Crystal & Symmetry & System & Method & Remark & Number of unpaired non-4f electrons (q = +1) & Number of unpaired non-4f electrons (q = 0) \\
\hline
hexagonal Be3SrO4 & P-62c & substitutional Pr impurity at the Sr site (PrSr) & r2SCAN with HSE06 band edges & further charges may be stable & 0.00 & 1 \\